{"compound": "MgB4C2N2", "space_group": "Pmc2_1", "method": "r2SCAN", "volume of the conventional unit cell (Z = 2) [Å³]": 176.9, "volume per atom [Å³]": 9.830}
{"compound": "Ca4Pt2Cu", "space_group": "R-3m", "method": "r2SCAN", "volume of the unit cell (hexagonal axes) [Å³]": 504.6, "number of atoms in the cell": 21}
{"compound": "MgTiO3", "space_group": "R-3c", "method": "MACE-MPA-0 (machine-learned potential)", "unit cell volume (hexagonal axes, Z = 6) [Å³]": 316.3, "volume per atom [Å³]": 10.54}
{"compound": "Ba3In2P4", "space_group": "Pnnm", "method": "r2SCAN+rVV10", "unit cell volume (Z = 2) [Å³]": 543.6, "volume per atom [Å³]": 30.20}
{"compound": "antifluorite Mg2Pb", "method": "PBE", "unit cell volume (Z = 4) [Å³]": 328.8}
{"compound": "C38H22", "space_group": "P21/c", "method": "PET-MAD-S 1.6+D3(BJ) (machine-learned potential)", "volume of the conventional unit cell [Å³]": 1250, "number of formula units Z": 2}
{"compound": "LaAl3Ge3", "space_group": "R-3", "method": "r2SCAN", "unit cell volume (hexagonal axes, 42 atoms) [Å³]": 988.7}
{"compound": "matlockite-type BiOI", "method": "r2SCAN+rVV10", "cell volume [Å³]": 147.3, "number of atoms in the cell": 6}
{"compound": "FeRuCuAl3", "space_group": "I4/mmm", "method": "BEEF-vdW", "unit cell volume (Z = 4) [Å³]": 312.7, "volume per atom [Å³]": 13.03}
{"compound": "ordered Ta0.5Nb0.5C", "space_group": "Fd-3m", "method": "r2SCAN", "unit cell volume [Å³]": 715.5, "number of atoms in the cell": 64, "volume per atom [Å³]": 11.18}
{"compound": "CuAgGa4As2Te4", "space_group": "C222", "method": "PBEsol", "unit cell volume [Å³]": 633.6, "number of formula units Z": 2}
{"compound": "Zr3Au2Ga", "space_group": "P4/mmm", "method": "HSE03+SOC", "cell volume V [Å³]": 114.4, "number of atoms in the cell": 6}